First-principles data

Crystal, Space group, Case, Method, Remark, Total energy with respect to the Cm-ordered phase [meV/atom]
NaLi3O4, P-1, P-1 order with 44% unlike pairs, hybrid DFT (HSE06), doubtful: it includes the strain energy of another functional's geometry, -21.01